{"formula": "trigonal HgCdS2", "sg": "P3m1", "case": "holes", "xc": "HSE06 with spin–orbit coupling", "highest power factor normalised by the relaxation time at 300 K [×10¹⁰ W/(m K² s)]": 7.9, "highest power factor normalised by the relaxation time at 600 K [×10¹⁰ W/(m K² s)]": 27, "highest power factor normalised by the relaxation time at 900 K [×10¹⁰ W/(m K² s)]": 49}
{"formula": "AgAlTeS", "sg": "Cc", "case": "holes", "xc": "r²SCAN with spin–orbit coupling", "highest power factor normalised by the relaxation time at 300 K [×10¹⁰ W/(m K² s)]": 18, "highest power factor normalised by the relaxation time at 600 K [×10¹⁰ W/(m K² s)]": 28, "highest power factor normalised by the relaxation time at 900 K [×10¹⁰ W/(m K² s)]": 30}
{"formula": "orthorhombic RbAuO2", "sg": "Cmcm", "case": "free carriers (electrons)", "xc": "r²SCAN with spin–orbit coupling", "highest power factor normalised by the relaxation time at 300 K [×10¹⁰ W/(m K² s)]": 16, "highest power factor normalised by the relaxation time at 600 K [×10¹⁰ W/(m K² s)]": 39, "highest power factor normalised by the relaxation time at 900 K [×10¹⁰ W/(m K² s)]": 49}
{"formula": "monoclinic Sr2SnBiP", "sg": "P2_1/m", "case": "holes", "xc": "r²SCAN with spin–orbit coupling", "remark": "The undoped crystal's own electrons and holes change the coefficient by 10 μV/K or more up to 10¹⁹ per cm³ at 600 K and up to 10²⁰ at 900 K, and the second set's often at heavier doping and lower temperature too. Those values, of which some even have their sign reversed, hang on the gap, and on giving electrons and holes the same relaxation time. r2SCAN usually makes a gap too narrow. HSE06 gives these bands a gap of 0.40 eV", "highest power factor normalised by the relaxation time at 300 K [×10¹⁰ W/(m K² s)]": 4.9, "highest power factor normalised by the relaxation time at 600 K [×10¹⁰ W/(m K² s)]": 12, "highest power factor normalised by the relaxation time at 900 K [×10¹⁰ W/(m K² s)]": 18}
{"formula": "monoclinic Cu2HgSiTe3Se", "sg": "Cm", "case": "holes", "xc": "r²SCAN with spin–orbit coupling", "remark": "The undoped crystal's own electrons and holes change the coefficient by 10 μV/K or more up to 10¹⁸ per cm³ at 300 K, up to 10¹⁹ at 600 K and up to 10²⁰ at 900 K, and the second set's often at heavier doping and lower temperature too. Those values, of which some even have their sign reversed, hang on the gap, and on giving electrons and holes the same relaxation time. r2SCAN usually makes a gap too narrow. HSE06 gives these bands a gap of 0.59 eV", "highest power factor normalised by the relaxation time at 300 K [×10¹⁰ W/(m K² s)]": 6.7, "highest power factor normalised by the relaxation time at 600 K [×10¹⁰ W/(m K² s)]": 25, "highest power factor normalised by the relaxation time at 900 K [×10¹⁰ W/(m K² s)]": 47}
{"formula": "monoclinic AgInTeS", "sg": "Cc", "case": "free carriers (electrons)", "xc": "r²SCAN with spin–orbit coupling", "remark": "The undoped crystal's own electrons and holes change the coefficient by 10 μV/K or more up to 10¹⁸ per cm³ at 900 K, and the second set's often at heavier doping and lower temperature too. Those values hang on the gap, and on giving electrons and holes the same relaxation time. r2SCAN usually makes a gap too narrow. HSE06 gives these bands a gap of 1.09 eV", "highest power factor normalised by the relaxation time at 300 K [×10¹⁰ W/(m K² s)]": 1.2, "highest power factor normalised by the relaxation time at 600 K [×10¹⁰ W/(m K² s)]": 3.3, "highest power factor normalised by the relaxation time at 900 K [×10¹⁰ W/(m K² s)]": 6.0}
{"formula": "rhombohedral Zn4InAs3", "sg": "R-3m", "case": "free carriers (electrons)", "xc": "r²SCAN with spin–orbit coupling", "remark": "The undoped crystal's own electrons and holes change the coefficient by 10 μV/K or more up to 10²¹ per cm³ at 300 K, up to 10²¹ at 600 K and up to 10²¹ at 900 K, and the second set's often at heavier doping and lower temperature too. Those values hang on the overlap, and on giving electrons and holes the same relaxation time. r2SCAN can close a real gap. HSE06 gives these bands no gap", "highest power factor normalised by the relaxation time at 300 K [×10¹⁰ W/(m K² s)]": 1.4, "highest power factor normalised by the relaxation time at 600 K [×10¹⁰ W/(m K² s)]": 5.9, "highest power factor normalised by the relaxation time at 900 K [×10¹⁰ W/(m K² s)]": 13}
{"formula": "trigonal Na2PtC2", "sg": "P-3m1", "case": "free carriers (electrons)", "xc": "HSE06 with spin–orbit coupling", "highest power factor normalised by the relaxation time at 300 K [×10¹⁰ W/(m K² s)]": 7.5, "highest power factor normalised by the relaxation time at 600 K [×10¹⁰ W/(m K² s)]": 20, "highest power factor normalised by the relaxation time at 900 K [×10¹⁰ W/(m K² s)]": 36}
{"formula": "tetradymite-type Sb2Te2Se", "case": "holes", "xc": "HSE06 with spin–orbit coupling", "(S²σ/τ)_max at T = 300 K subject to abs(S) ≥ 100 μV/K [×10¹⁰ W/(m K² s)]": 19}
{"formula": "tetragonal Ba2MgGe2O7", "sg": "P-42_1m", "case": "holes", "xc": "r²SCAN with spin–orbit coupling", "remark": "The holes are so heavy that they may hop rather than move in bands, which the calculation assumes", "highest power factor normalised by the relaxation time at 300 K [×10¹⁰ W/(m K² s)]": 7.4}
{"formula": "BaSn(PO4)2", "sg": "C2/m", "case": "electrons", "xc": "HSE06 with spin–orbit coupling", "highest power factor normalised by the relaxation time at 300 K [×10¹⁰ W/(m K² s)]": 3.3, "highest power factor normalised by the relaxation time at 600 K [×10¹⁰ W/(m K² s)]": 8.8, "highest power factor normalised by the relaxation time at 900 K [×10¹⁰ W/(m K² s)]": 16}
{"formula": "yavapaiite-type BaGe(PO4)2", "case": "free carriers (electrons)", "xc": "r²SCAN with spin–orbit coupling", "highest power factor normalised by the relaxation time at 300 K [×10¹⁰ W/(m K² s)]": 6.9, "highest power factor normalised by the relaxation time at 600 K [×10¹⁰ W/(m K² s)]": 19, "highest power factor normalised by the relaxation time at 900 K [×10¹⁰ W/(m K² s)]": 30}